Simulation summary

Q: What does r2SCAN+rVV10 give for BP5Si3 (space group No. 4)?
A: The unit cell volume (Z = 2) is 311.2 Å³.

Q: What does r2SCAN meta-GGA give for Mg2NSc6 (space group No. 225)?
A: The unit cell volume (Z = 4) is 762.5 Å³.

Q: What does optB86b-vdW give for BiF8Tl (space group No. 65)?
A: The unit cell volume (Z = 2) is 309.8 Å³.

Task: estimate the MACE-MPA-0+D3(BJ) (machine-learned potential) result for 4H-S2Sn (space group No. 186).
Answer: unit cell volume (Z = 2) 133.1 Å³ and volume per atom 22.19 Å³